Formula	Space group	Functional	Mean Bader charge on cesium atoms [e]	Mean Bader charge on scandium atoms [e]	Mean Bader charge on hydrogen atoms [e]	Mean Bader charge on arsenic atoms [e]	Mean Bader charge on oxygen atoms [e]
CsScH2As2O8	P-1, No. 2	r2SCAN	0.91	2.20	0.64	2.86	-1.26